Calculated properties

r2SCAN predicts that orthorhombic AgTeO2(NO3) (Pbcn, No. 60) has a mean on-site interatomic force constant (IFC) for Ag of 53 N/m, a mean on-site interatomic force constant (IFC) for N of 889 N/m, a mean on-site interatomic force constant (IFC) for Te of 385 N/m and a mean on-site interatomic force constant (IFC) for O of 297 N/m.
r2SCAN gives orthorhombic SrCaZnP2 (Cmc21, No. 36) a mean on-site interatomic force constant (IFC) for Sr of 84 N/m, a mean on-site interatomic force constant (IFC) for Ca of 70 N/m, a mean on-site interatomic force constant (IFC) for Zn of 98 N/m and a mean on-site interatomic force constant (IFC) for P of 109 N/m.